We ran HSE06 with spin-orbit coupling on Si$_2$Te (Cmcm) and found that its band gap by HSE06 with spin-orbit coupling is 0.06 eV and its inversion energy by HSE06 (negative if inverted) is 0.49 eV.

When SrBi$_3$ (C2/m) is calculated with HSE06 with spin-orbit coupling, the band gap by HSE06 with spin-orbit coupling is 0.00 eV, the inversion energy by HSE06 (negative if inverted) is -1.21 eV and the topological band gap by HSE06 is 0.00 eV.